MnP-type PdSn was studied in r2SCAN, where its unit cell volume equals 155.8 Å³ and its number of formula units Z equals 4.

Bi4Se3STe2 (space group Pm, No. 6) was studied in HSE06+D3(BJ), where its conventional cell volume (10 atoms) equals 285.1 Å³.